Calculated properties

| Formula | Symmetry | Functional | Result |
|---|---|---|---|
| orthorhombic ScIr5 | Cmmm, #65 | r²SCAN | unscreened Drude plasma energy 5.06 eV; minimum Drude plasma frequency over polarization directions 3.98 eV; lowest-energy plasmon 13.47 eV; localised surface plasmon Q factor (−ε1/ε2) for 633 nm light 0.10; αs (opaque sample) 32 %; luminous transmittance of a 10 nm thick film 11 % |
| monoclinic Ag2HgGeSe2S2 | C2, #5 | phonons at Γ and the response to a field (r²SCAN) | DC dielectric constant specified in the AMSET settings 15.6; effective polar optical phonon energy 14 meV |
| half-Heusler HfIrAs | F-43m, #216 | MACE-MPA-0 (machine-learned potential) | heat of formation -0.84 eV per atom |
| orthorhombic ordered CsLi2As0.5Sb0.5 | Pmm2, #25 | r²SCAN+D4 | effective mass of electrons 0.27 m_e |